DFT results

* TlCoCl3 [P63/mmc, no. 194]: r2SCAN+U thallium 6s occupation number per atom 2.0, thallium 6s band centre (filled states only, valence band top at zero) -3.12 eV, thallium 6p occupation number per atom 0.6, cobalt 3d occupation number per atom 7.2, cobalt 3d band centre (filled states only, valence band top at zero) -2.99 eV, chlorine 3p occupation number per atom 5.5
* LiLa2Ge4Si2 [Cmmm, no. 65]: r²SCAN lanthanum 5d occupation number per atom 2.2, centre of gravity of the occupied La 5d states with respect to the Fermi energy -2.52 eV, lanthanum 4f occupation number per atom 0.2, centre of gravity of the occupied La 4f states with respect to the Fermi energy -1.55 eV, germanium 4s occupation number per atom 1.5, centre of gravity of the occupied Ge 4s states with respect to the Fermi energy -8.19 eV
* Ba8Y4CuW3O24 [I4/mmm, no. 139]: r2SCAN+U tungsten 5d occupation number per atom 2.9, tungsten 5d band centre (filled states only, valence band top at zero) -5.66 eV, oxygen 2p occupation number per atom 5.0, oxygen 2p band centre (filled states only, valence band top at zero) -3.31 eV
* ScTiCu4Al2 [I41/amd, no. 141]: r²SCAN aluminum 3p occupation number per atom 2.9, centre of gravity of the occupied Al 3p states with respect to the Fermi energy -3.32 eV
* MgRh4Sn6 [I-42m]: r²SCAN rhodium 4d occupation number per atom 8.5, centre of gravity of the occupied Rh 4d states with respect to the Fermi energy -3.03 eV, tin 5s occupation number per atom 1.4, centre of gravity of the occupied Sn 5s states with respect to the Fermi energy -7.90 eV, tin 5p occupation number per atom 2.6, centre of gravity of the occupied Sn 5p states with respect to the Fermi energy -3.59 eV
* Zr5In2Si2 [Cmce, no. 64]: r²SCAN silicon 3p occupation number per atom 2.9, centre of gravity of the occupied Si 3p states with respect to the Fermi energy -3.11 eV
* CdAl2SiO6 [C2/c, no. 15]: r²SCAN cadmium 4d occupation number per atom 9.9, cadmium 4d band centre (filled states only, valence band top at zero) -6.77 eV, aluminum 3p occupation number per atom 0.7, aluminum 3p band centre (filled states only, valence band top at zero) -3.77 eV, silicon 3p occupation number per atom 0.9, silicon 3p band centre (filled states only, valence band top at zero) -4.61 eV
* VMoCr14 [Cmmm, no. 65]: r²SCAN vanadium 3d occupation number per atom 3.9, centre of gravity of the occupied V 3d states with respect to the Fermi energy -1.48 eV, molybdenum 4d occupation number per atom 5.3, centre of gravity of the occupied Mo 4d states with respect to the Fermi energy -2.58 eV, chromium 3d occupation number per atom 5.0, centre of gravity of the occupied Cr 3d states with respect to the Fermi energy -2.16 eV
* MgCuZn [Imma]: r²SCAN copper 3d occupation number per atom 9.8, centre of gravity of the occupied Cu 3d states with respect to the Fermi energy -3.23 eV, zinc 3d occupation number per atom 10, centre of gravity of the occupied Zn 3d states with respect to the Fermi energy -7.62 eV
* MgAuGa [Pnma]: r²SCAN gold 5d occupation number per atom 9.6, centre of gravity of the occupied Au 5d states with respect to the Fermi energy -5.56 eV, gallium 4s occupation number per atom 1.4, centre of gravity of the occupied Ga 4s states with respect to the Fermi energy -6.66 eV, gallium 4p occupation number per atom 2.8, centre of gravity of the occupied Ga 4p states with respect to the Fermi energy -3.55 eV
* Sc12Cr5C15 [P-62m]: r²SCAN scandium 3d occupation number per atom 1.7, centre of gravity of the occupied Sc 3d states with respect to the Fermi energy -2.72 eV, chromium 3d occupation number per atom 5.1, centre of gravity of the occupied Cr 3d states with respect to the Fermi energy -2.41 eV, carbon 2p occupation number per atom 3.3, centre of gravity of the occupied C 2p states with respect to the Fermi energy -3.53 eV
* NiRh4Ga5 [P4/mmm, no. 123]: r²SCAN nickel 3d occupation number per atom 8.9, centre of gravity of the occupied Ni 3d states with respect to the Fermi energy -2.32 eV, rhodium 4d occupation number per atom 8.4, centre of gravity of the occupied Rh 4d states with respect to the Fermi energy -3.26 eV, gallium 4s occupation number per atom 1.0, centre of gravity of the occupied Ga 4s states with respect to the Fermi energy -8.24 eV